First-principles data

According to DFT-PBEsol, rhombohedral VTa2SiC4 (R3m, No. 160) has a unit cell volume (hexagonal axes, Z = 3) of 236.6 Å³.